Task: estimate the r²SCAN+rVV10 result for CaIn4I6 in P4/mnc, tetragonal.
Answer: pressure coefficient of the mean refractive index 142.24 10⁻³ per GPa, maximum stress-optic coefficient 93.9 per TPa, maximum acousto-optic figure of merit M_2 for longitudinal waves 896.67 10⁻¹⁵ s³/kg and largest Brillouin scattering figure of merit n⁷p²/ρv 5326.1 10⁻⁹ m² s/kg

Task: estimate the r²SCAN+rVV10 result for Cs2UO4 in I4/mmm, tetragonal.
Answer: shear modulus 26 GPa and Young's modulus E 67 GPa

Task: estimate the r²SCAN result for GaHf2SbTe2 in P-4m2, tetragonal.
Answer: lowest principal value of ρ_e-ph at room temperature from the r2SCAN functional 32.51 uOhm cm, resistivity anisotropy ρ_max/ρ_min (r2SCAN) 3.3, r2SCAN electron-phonon resistivity at 77 K in the Ziman approximation 7.35 uOhm cm, phonon-limited (1/ρ)(dρ/dT) at room temperature from r2SCAN 0.354 % per K, Drude mean free time of electrons at room temperature from the r2SCAN functional 40.2 fs and r2SCAN plasma frequency 1.70 eV

Task: estimate the r²SCAN result for LiBH4 in F-43m, cubic.
Answer: heat of formation -0.31 eV atom⁻¹
In the lab, LiBH4 (orthorhombic, Pnma) shows a formation enthalpy of -191 kJ/mol.

Q: What does r²SCAN give for HfZn in Pm-3m, cubic?
A: The ρ is 11.49 g/cm³, the energy relative to the most stable decomposition products is 10 meV/atom, the E_coh is 4.15 eV atom⁻¹ and the D(E_F) is 0.23 per eV per atom.

Q: What does r²SCAN+rVV10 give for antiperovskite Sc3InB in Pm-3m, cubic?
A: The heat of formation is -0.49 eV atom⁻¹.

Task: estimate the r²SCAN result for CsBi2F7 in Fd-3m, cubic (non-spin-polarized).
Answer: ρ 6.03 g/cm³ and E_coh 3.82 eV atom⁻¹

Task: estimate the GGA-PBEsol result for ZrSiC2 in P3m1 (remark: without LO-TO splitting).
Answer: highest-frequency Γ mode without LO–TO splitting 766 cm⁻¹